We ran r2SCAN on Ca5Pd4Rh (No. 123) and found that its shear modulus is 23.9 GPa, its Young's modulus is 63.9 GPa, its Poisson ratio is 0.33, its density is 5.76 g/cm³, its hydrostatic bulk modulus is 64.3 GPa and its universal anisotropy index is 0.53.